DFT results

| formula | symmetry | case | method | remark | result |
|---|---|---|---|---|---|
| Th<sub>2</sub>AuSi<sub>3</sub> | P-6m2, hexagonal | - | r2SCAN | - | absorption of a small sphere in water (400 to 700 nm) 15 μm²/μm³; absorption of a small sphere in water (700 to 1350 nm) 4.5 μm²/μm³ |
| BaYAgSe<sub>3</sub> | Cmcm, orthorhombic | - | r2SCAN+rVV10 | - | nearest neighbours (Ag–Se) 2.61 Å; nearest neighbours (Y–Se) 2.89 Å; nearest neighbours (Ba–Se) 3.22 Å |
| LaCoSeO6 | P312 | - | r2SCAN | - | refractive indices for light polarised (across c) 2.247; refractive indices for light polarised (along c) 2.030 |
| La<sub>2</sub>Al<sub>2</sub>Ge<sub>3</sub> | C2/m, monoclinic | - | r2SCAN | - | electrons per atom (filled shells, Ge 4s) 1.3; band centre from the Fermi level (filled shells, Ge 4s) -8.82 eV; electrons per atom (filled shells, Ge 4p) 3.0; band centre from the Fermi level (filled shells, Ge 4p) -2.86 eV |
| Co2Sb3Te | Pm | 121Sb Mössbauer spectrum | r2SCAN | - | mean isomer shift against InSb -0.40 mm/s |
| Ca<sub>2</sub>ZnO<sub>3</sub> | Immm, orthorhombic | - | HSE06 | - | calculated least direct gap 4.70 eV; calculated band gap with spin-orbit coupling 4.45 eV |
| CdCN2 | R-3m | +2.4% shear strain between [11-20] and [1-100] | HSE06 | - | calculated smallest direct gap 3.648 eV; energy relative to the unstrained cell 0.704 meV/atom; shear stress 0.703 GPa |
| Cs<sub>5</sub>SbO | Immm, orthorhombic | - | r2SCAN+rVV10 | - | mean Bader basin volume (Cs) 40.4 Å³; mean Bader basin volume (Sb) 71.1 Å³; mean Bader basin volume (O) 18.6 Å³ |
| a-(HfO<sub>2</sub>)<sub>0.545</sub>(La<sub>2</sub>O<sub>3</sub>)<sub>0.201</sub>(Al<sub>2</sub>O<sub>3</sub>)<sub>0.097</sub>(ZrO<sub>2</sub>)<sub>0.156</sub> | - | - | r2SCAN+rVV10 | a learned potential made the glass | density 7.14 g/cm³ |
| La<sub>4</sub>PdCu<sub>3</sub> | Pmm2, orthorhombic | - | r2SCAN | - | resistivity times mean free path along worst axis 27.8 ×10⁻¹⁶ Ω m²; spin polarisation of current -13 % |
| Ti<sub>2</sub>Pt<sub>2</sub>InBi | I-42d, tetragonal | - | r2SCAN + SOC | The undoped crystal's own electrons and holes change the coefficient by 10 μV/K or more up to 10¹⁸ per cm³ at 600 K and up to 10¹⁹ at 900 K, and the second set's often at heavier doping and lower temperature too. Those values hang on the gap, and on giving electrons and holes the same relaxation time | undoped Seebeck coefficient (a, 600 K) 161 μV/K; undoped Seebeck coefficient (a, 900 K) 149 μV/K; undoped Seebeck coefficient (c, 600 K) 358 μV/K; undoped Seebeck coefficient (c, 900 K) 292 μV/K |
| YZn<sub>3</sub> | Cmcm, orthorhombic | - | r2SCAN | - | resistivity times mean free path along worst axis 17.3 ×10⁻¹⁶ Ω m² |